Computed values

| formula | symmetry | theory | number of 3d electrons per nickel atom in filled states | occupied Ni 3d band centre relative to the VBM [eV] | number of 1s electrons per hydrogen atom in filled states | occupied H 1s band centre relative to the VBM [eV] | number of 4p electrons per selenium atom in filled states | occupied Se 4p band centre relative to the VBM [eV] |
|---|---|---|---|---|---|---|---|---|
| Ni₃(SeO₃)₃·H₂O | P-1, #2 | r²SCAN+U | 8.2 | -2.60 | 0.4 | -7.40 | 2.1 | -5.07 |